Calculated properties

| Compound | Space group | Method | Result |
|---|---|---|---|
| Al5P3As2 | I-4m2 | PET-MAD-S 1.6 (machine-learned potential) | unit cell volume 429.2 Å³; number of formula units Z 2 |
| PdIBr | Pc | r²SCAN+rVV10 | unit cell volume (6 atoms) 172.9 Å³; volume per atom 28.82 Å³ |